Computed values

NbAl<sub>2</sub> [Cmcm, No. 63] by r2SCAN -> density 4.99 g/cm³, energy above competing phases 76 meV/atom, cohesive energy 4.92 eV/atom, states at Fermi level 0.31 per eV per atom
Ba<sub>3</sub>Cr<sub>2</sub>O<sub>8</sub> [R-3m, No. 166] by PBE -> density 5.12 g/cm³, energy above competing phases -37 meV/atom, cohesive energy 5.51 eV/atom, states at Fermi level 0.91 per eV per atom; vs observed: density = 5.25 g/cm³ (hexagonal, 298 K)
CsMgPo<sub>3</sub> [Cmcm, No. 63] by r2SCAN+rVV10 -> density 6.49 g/cm³, energy above competing phases 231 meV/atom, cohesive energy 2.50 eV/atom, states at Fermi level 0.54 per eV per atom
RbSmCdTe<sub>3</sub> [Cmcm, No. 63] by PBE -> density 5.30 g/cm³, energy above competing phases 4 meV/atom